r2SCAN predicts that C₂CuK in P4/mmm, tetragonal has a CBM effective mass of 0.52 m0. r2SCAN gives F₅SVZn in P-1, triclinic a magnetic moment of 0.0 Bohr magnetons per atom. r2SCAN+rVV10 with HSE06 band edges gives antisite barium on the calcium sublattice in Al₂Ba₂CaP₄ in C2/m, monoclinic (growth conditions most conducive to defect formation) a formation energy at the VBM for charge state 0 of 1.08 eV. r2SCAN gives TiV2Au in P42/mmc a plasma frequency of 2.37 eV, a Fermi-surface rms average of v_F of 1.89 ×10⁵ m/s, an interconnect figure of merit ρλ of 18.2 ×10⁻¹⁶ Ω m², a ħω_p,min of 2.21 eV, a maximum plasma frequency of 2.67 eV and a best-axis ρλ of 14.8 ×10⁻¹⁶ Ω m².